| compound | symmetry | method | remark | result |
|---|---|---|---|---|
| tetragonal LiNaTe | P4₂/mmc, tetragonal | optB86b-vdW | - | unit cell volume 167.7 Å³; number of formula units Z 2; volume per atom 27.95 Å³ |
| trigonal ZnBr₂O₆ | P3, trigonal | r2SCAN+rVV10 | - | unit cell volume 122.9 Å³; number of formula units Z 1; volume per atom 13.66 Å³ |
| Ta3SnH2 | R32 | r2SCAN | - | unit cell volume (hexagonal axes, Z = 6) 473.8 Å³ |
| γ′-GaSe | R3̄m, rhombohedral | HSE06+D3 | - | unit cell volume (hexagonal axes, Z = 6) 301.5 Å³; volume per atom 25.13 Å³ |
| tetragonal GaKTe₂ | I4̄2d, tetragonal | PBEsol+D3(BJ) | doubtful: it relaxed to a cell whose proportions differ from the given one's by over 8% | unit cell volume (16 atoms) 520.5 Å³; volume per atom 32.53 Å³ |
| orthorhombic Co₉Cu₃O₁₆ | C222, orthorhombic | r2SCAN+U | - | unit cell volume (56 atoms) 520.8 Å³ |
| cubic GaSb | Pm3̄m, cubic | RPBE | - | unit cell volume (2 atoms) 50.73 Å³ |
| orthorhombic WMo₃Se₈ | Imm2, orthorhombic | rVV10 | - | unit cell volume 512.4 Å³; number of atoms in the cell 24; volume per atom 21.35 Å³ |
| monoclinic Al₂Sc₃N₅ | C2/m, monoclinic | PBEsol | - | unit cell volume 202.4 Å³; number of atoms in the cell 20 |
| orthorhombic In₃Mg₃As₃Se₂S | Pmm2, orthorhombic | HSE06 | - | unit cell volume (12 atoms) 322.9 Å³ |
| orthorhombic Ti₂N₂O | Cmc2₁, orthorhombic | MACE-MPA-0 (machine-learned potential) | - | unit cell volume 337.0 Å³; number of formula units Z 4 |
| orthorhombic CaSr₂Br₆ | Pnma, orthorhombic | r2SCAN+rVV10 | - | unit cell volume (36 atoms) 1177 Å³ |
| ZnGeAs2 | Fdd2 | PET-OMAD-S (machine-learned potential) | - | unit cell volume 717.9 Å³; number of atoms in the cell 32 |
| tetragonal Zn₂PdAgTi₈ | I4/mmm, tetragonal | r2SCAN+D3(BJ)-ATM | - | unit cell volume (24 atoms) 386.5 Å³; volume per atom 16.10 Å³ |
| triclinic VCoO₃ | P1̄, triclinic | r2SCAN+U | - | unit cell volume (10 atoms) 100.6 Å³ |
| orthorhombic AlZnLa | Imm2, orthorhombic | r2SCAN | - | unit cell volume 276.2 Å³; number of atoms in the cell 12; volume per atom 23.02 Å³ |
| orthorhombic PdY | Pnma, orthorhombic | r2SCAN | - | unit cell volume 178.2 Å³; number of atoms in the cell 8; volume per atom 22.28 Å³ |
| tetragonal Cs₂SbNbO₆ | P4/mmm, tetragonal | MACE-MPA-0 (machine-learned potential) | - | unit cell volume 146.2 Å³; number of formula units Z 1 |
| triclinic Co₄ZrHf₅Sc₄ | P1, triclinic | PBEsol | - | unit cell volume 259.8 Å³; number of formula units Z 1 |
| tetragonal InCs₂H₄F | P4/mmm, tetragonal | r2SCAN | - | unit cell volume (Z = 1) 182.8 Å³ |
| LiVF3 | R3c | r2SCAN+U | - | unit cell volume (hexagonal axes) 326.4 Å³; number of formula units Z 6; volume per atom 10.88 Å³ |
| Ag6Mo10O33 | P-1 | LDA | it relaxed far from the starting structure | unit cell volume 628.7 Å³; number of atoms in the cell 49 |
| post-perovskite MgGeO3 | Cmcm | HSE06 | - | unit cell volume (Z = 4) 181.1 Å³ |
| orthorhombic MnCrO₂F₂ | Cmmm, orthorhombic | rVV10 | - | unit cell volume 131.2 Å³; number of atoms in the cell 12 |